Computed values

| Crystal | Space group | Theory | Remark | Result |
|---|---|---|---|---|
| Mn<sub>3</sub>Nb<sub>2</sub>Si | R-3m, No. 166 | DFT-PBEsol | - | volume of the unit cell (hexagonal axes, 18 atoms) 233.9 Å³; volume per atom 13.00 Å³ |
| La<sub>3</sub>BaO<sub>4</sub>N | Cmc2<sub>1</sub>, No. 36 | DFT-PBE | - | volume of the unit cell (36 atoms) 675.0 Å³ |
| YNaF<sub>4</sub> | P3, No. 143 | r2SCAN0 | - | volume of the unit cell 213.3 Å³; number of atoms in the cell 18 |
| Zn<sub>4</sub>BaSi<sub>3</sub> | P4/mmm, No. 123 | SevenNet-l3i5 (machine-learned potential) | - | volume of the unit cell (8 atoms) 155.8 Å³ |
| NbMn4Cd | F-43m | MACE-MPA-0 (machine-learned potential) | - | volume of the unit cell (24 atoms) 324.4 Å³; volume per atom 13.52 Å³ |
| CuMn | R-3m, No. 166 | DFT-PBE | not the ground state | volume of the unit cell (hexagonal axes) 73.79 Å³; number of atoms in the cell 6 |
| Ir<sub>2</sub>Ho<sub>2</sub>Si | Immm, No. 71 | DFT (r2SCAN) | - | volume of the unit cell (10 atoms) 193.3 Å³ |
| Rh<sub>3</sub>LuCaSi | R-3m, No. 166 | DFT (r2SCAN) | - | volume of the unit cell (hexagonal axes) 604.8 Å³; number of atoms in the cell 36; volume per atom 16.80 Å³ |
| AuK<sub>4</sub>RbSb<sub>2</sub> | R-3m, No. 166 | PBEsol+D3 | - | volume of the unit cell (hexagonal axes) 849.4 Å³; number of formula units Z 3 |
| SnSiO4 | Cmmm | DFT (LDA) | - | volume of the unit cell (12 atoms) 116.2 Å³ |
| MnMg4S5 | P3m1 | DFT-PBE | - | volume of the unit cell 457.8 Å³; number of formula units Z 2 |
| TaWPd6 | Cmmm | DFT (r2SCAN) | - | volume of the unit cell 239.5 Å³; number of formula units Z 2 |
| ZnCdRb<sub>2</sub>P<sub>2</sub> | P-6m2, No. 187 | DFT (LDA) | - | volume of the unit cell 157.7 Å³; number of formula units Z 1 |
| BiAg<sub>2</sub>Br<sub>2</sub>F<sub>3</sub> | C2/m, No. 12 | hybrid DFT (HSE06) | - | volume of the unit cell 814.4 Å³; number of atoms in the cell 32 |
| FeNi<sub>7</sub>O<sub>8</sub> | Fm-3m, No. 225 | r2SCAN+U | - | volume of the unit cell (64 atoms) 593.9 Å³ |
| Ni<sub>12</sub>Ta<sub>3</sub>Ti | Fmm2, No. 42 | DFT (r2SCAN) | - | volume of the unit cell 759.0 Å³; number of atoms in the cell 64 |
| In<sub>3</sub>Ag<sub>2</sub>Au | Amm2, No. 38 | DFT (LDA) | - | volume of the unit cell (12 atoms) 232.2 Å³ |
| Al<sub>2</sub>GaPAs<sub>2</sub> | P3m1, No. 156 | PET-MAD-S 1.6 (machine-learned potential) | - | volume of the unit cell 132.2 Å³; number of formula units Z 1 |
| AlW<sub>3</sub>Zr<sub>2</sub> | R-3m, No. 166 | BEEF-vdW | - | volume of the unit cell (hexagonal axes) 330.4 Å³; number of formula units Z 3 |
| AlZnPSe | R3m, No. 160 | DFT (r2SCAN) | - | volume of the unit cell (hexagonal axes) 257.8 Å³; number of formula units Z 3 |
| MgXe2 | P4/nmm | r2SCAN+rVV10 | - | volume of the unit cell 294.8 Å³; number of formula units Z 2; volume per atom 49.14 Å³ |
| CrZr<sub>2</sub>N | R-3m, No. 166 | DFT (r2SCAN) | - | volume of the unit cell (hexagonal axes, 12 atoms) 201.8 Å³; volume per atom 16.81 Å³ |
| NbHf<sub>3</sub>N<sub>4</sub> | C2/c, No. 15 | DFT (r2SCAN) | - | volume of the unit cell (Z = 4) 362.8 Å³; volume per atom 11.34 Å³ |
| VCr2S6 | P-31m | r2SCAN+rVV10 | - | volume of the unit cell (9 atoms) 157.4 Å³; volume per atom 17.49 Å³ |